Task: estimate the r²SCAN with HSE06 band edges result for interstitial Cu in Cu2WO4 [P-1] (in the growth that favours it most).
Answer: formation energy with Fermi level at valence band top (charge +1) 0.03 eV, formation energy with Fermi level at valence band top (charge 0) 1.62 eV and formation energy with Fermi level at valence band top (charge -1) 4.50 eV

Task: estimate the r²SCAN with HSE06 band edges result for a vacancy on the Se sublattice in stannite-type InZn2CuSe4 (in the growth environment that most promotes this defect) (remark: further charges may be stable).
Answer: formation energy with Fermi level at valence band top (charge +2) 1.12 eV, formation energy with Fermi level at valence band top (charge +1) 1.63 eV, formation energy with Fermi level at valence band top (charge 0) 2.08 eV, formation energy with Fermi level at valence band top (charge -1) 3.94 eV and formation energy with Fermi level at valence band top (charge -2) 5.49 eV

Task: estimate the r²SCAN+rVV10 with HSE06 band edges result for a Cd antisite on the Sn site in Sn3CdCs2Se8 [P212121] (at (0.23, 0.43, 0.98) on Wyckoff site 4a, growth optimized to form this defect) (remark: further charges may be stable).
Answer: formation energy with Fermi level at valence band top (charge +2) 0.21 eV, formation energy with Fermi level at valence band top (charge 0) 1.23 eV, formation energy with Fermi level at valence band top (charge -1) 2.39 eV and formation energy with Fermi level at valence band top (charge -2) 3.69 eV

Task: estimate the r²SCAN with HSE06 band edges result for a Se interstitial in Sc2Se3 [C2/m] (in the growth environment that most promotes this defect) (remark: further charges may be stable).
Answer: formation energy with Fermi level at valence band top (charge 0) 1.34 eV

Q: What does r²SCAN with HSE06 band edges give for Sr vacancy in Sr4RhTaO8 [Cmmm] (site 4j at 0 0.15 0.5, in the growth that favours it most) (remark: further charges may be stable)?
A: The formation energy with Fermi level at valence band top (charge -1) is 2.52 eV and the formation energy with Fermi level at valence band top (charge -2) is 3.42 eV.

Task: estimate the r²SCAN with HSE06 band edges result for interstitial H in GeSi3O8 [P3221] (in the growth environment that most promotes this defect).
Answer: formation energy with Fermi level at valence band top (charge 0) 2.61 eV and formation energy with Fermi level at valence band top (charge -1) 7.08 eV

Task: estimate the r²SCAN with HSE06 band edges result for a Sc antisite on the Sm site in ScCoSm2O6 [P21/c] (in the growth environment that most promotes this defect).
Answer: formation energy with Fermi level at valence band top (charge 0) 0.96 eV

Q: What does r²SCAN with HSE06 band edges give for an In interstitial in InTaP2O12S [Cc] (in the growth environment that most promotes this defect) (remark: further charges may be stable)?
A: The formation energy with Fermi level at valence band top (charge +3) is -4.63 eV, the formation energy with Fermi level at valence band top (charge +2) is -2.91 eV and the formation energy with Fermi level at valence band top (charge +1) is -1.29 eV.